Simulation summary

Compound, Symmetry, System, Method, Result
Sc5RuRh4, P4/mmm, -, DFT (r2SCAN), wavelength of the reflectance dip 430 nm; reflectance at the dip minimum 33 %
KCeVCl6, P-31c, -, r²SCAN+U+rVV10, energy above the convex hull 61 meV/atom; density 2.78 g/cm3
Ti2MoNi, P4/mmm, -, DFT (r2SCAN), C11 263 GPa; C12 148 GPa; C13 121 GPa; C33 293 GPa; C44 58.9 GPa; C66 113 GPa
Sr4ZrO6, R-3c, -, DFT (r2SCAN), density 5.15 g/cm3; formation energy ΔE_cp relative to the most competing phases 66 meV/atom; cohesive energy per atom 5.91 eV atom⁻¹
BiMg9In15Sn7N32, Cm, (010) surface, DFT (r2SCAN), specific surface energy 1.73 J/m²
V3N2, R-3c, (11-26) surface, DFT (r2SCAN), specific surface energy 2.45 J/m²
D-type erbium pyrosilicate, -, -, DFT (r2SCAN), enthalpy of formation -3.54 eV atom⁻¹
Ni3Cu7, C2/m, -, EAM (force field), volume per atom 11.7 Å³ per atom